Calculated properties

1. La2AuSb (space group P4/mmm): PET-OMat-S (machine-learned potential) conventional cell volume (4 atoms) 116.0 Å³
2. TaRu3Al2 (space group P4/mmm): r²SCAN conventional cell volume 85.01 Å³, number of atoms in the cell 6
3. rhombohedral ordered In0.8Al0.2P (space group No. 160): GGA-PBEsol conventional cell volume (hexagonal axes, 30 atoms) 730.6 Å³
4. trigonal In3AlAsSb3 (space group No. 156): PET-OMAD-S (machine-learned potential) conventional cell volume 252.4 Å³, number of atoms in the cell 8